1. La6CoZn2 (P-62m): r²SCAN energy above hull (E_hull) 53 meV/atom, E_coh per atom 3.60 eV/atom, DOS at the Fermi level 1.15 per eV per atom, bare Sommerfeld coefficient 24.30 mJ/(mol K²), mass density 6.67 g/cm³
2. Y₅Ga₂Al (I4/mcm): r²SCAN energy above hull (E_hull) 0.0 meV/atom, E_coh per atom 4.27 eV/atom, DOS at the Fermi level 0.66 per eV per atom, bare Sommerfeld coefficient 12.32 mJ/(mol K²), mass density 4.80 g/cm³